Computed values

Sr$_{11}$P$_{10}$ in I4/mmm, no. 139 | r²SCAN+rVV10 | energy above the hull (EAH) 67 meV atom⁻¹ | E$_{coh}$ 3.92 eV per atom | electronic DOS g(E$_F$) 0.31 per eV per atom | γ$_{band}$ 15.5 mJ/(mol K²) | volumetric mass density 3.82 g/cm³
NbPd$_6$In in P4/mmm, no. 123 | r²SCAN | energy above the hull (EAH) 0.0 meV atom⁻¹ | E$_{coh}$ 4.68 eV per atom | electronic DOS g(E$_F$) 0.16 per eV per atom | γ$_{band}$ 3.04 mJ/(mol K²) | volumetric mass density 11.26 g/cm³
SrLa5As6 in C2/m | r²SCAN+rVV10 | energy above the hull (EAH) 46 meV atom⁻¹ | E$_{coh}$ 5.15 eV per atom | electronic DOS g(E$_F$) 0.57 per eV per atom | γ$_{band}$ 16.2 mJ/(mol K²) | volumetric mass density 5.74 g/cm³
PdZn$_2$ in C2/c, no. 15 | r²SCAN | energy above the hull (EAH) 6 meV atom⁻¹ | E$_{coh}$ 2.79 eV per atom | electronic DOS g(E$_F$) 0.25 per eV per atom | γ$_{band}$ 1.77 mJ/(mol K²) | volumetric mass density 9.38 g/cm³